Li2SrGeSe4 (I-42m, No. 121) / SCAN / cell volume V (Z = 2): 386.8 Å³
Sr3AlPO3 (P6_3/mmc, No. 194) / PBEsol / cell volume V: 338.1 Å³ / number of formula units Z: 2
MoPd5 (P-62m, No. 189) / r²SCAN / cell volume V (Z = 1): 89.38 Å³
TiAg5 (P4/mmm, No. 123) / HSE06 (remark: doubtful: a missing or small moment may come from starting with too little spin, or none) / cell volume V (6 atoms): 105.1 Å³
BaFeAlTe4 (Imm2, No. 44) / r²SCAN / cell volume V: 472.6 Å³ / number of atoms in the cell: 14 / volume per atom: 33.76 Å³
beta-Ag2Te (P2_1/c, No. 14) / MACE-MPA-0 (machine-learned potential) / cell volume V (Z = 4): 282.5 Å³
Cs4SSe (R-3m) / PET-OMAD-S+D3(BJ) (machine-learned potential) / cell volume V (hexagonal axes): 762.7 Å³ / number of formula units Z: 3
CsCuSe (Cmcm) / PBEsol / cell volume V: 423.0 Å³ / number of atoms in the cell: 12 / volume per atom: 35.25 Å³
BaSrMg10Ni4 (C2/m) / PBEsol / cell volume V: 691.2 Å³ / number of atoms in the cell: 32
TlOCl (Pmmn) / rVV10 / cell volume V (Z = 2): 129.6 Å³ / volume per atom: 21.60 Å³
GaAlPSb (P3m1, No. 156) / PBE / cell volume V: 101.6 Å³ / number of formula units Z: 1 / volume per atom: 25.40 Å³
Y2ZrN3 (P-3m1, No. 164) / PET-OMAD-S (machine-learned potential) / cell volume V: 79.71 Å³ / number of formula units Z: 1
Au7AgCuSn3 (Imm2) / PBEsol / cell volume V (24 atoms): 431.0 Å³
ordered Zr0.25Ti0.75N (C2/m, No. 12) / PBE / cell volume V (16 atoms): 163.5 Å³
InSbS (Pm, No. 6) / HSE06+D3 / cell volume V: 188.6 Å³ / number of formula units Z: 2
HfTiAl2 (P4/mmm, No. 123) / r²SCAN+rVV10 / cell volume V: 68.96 Å³ / number of formula units Z: 1